With r2SCAN, we obtain for BaYCuSe3 [Cmcm, #63] a formation enthalpy of -1.8 eV per atom.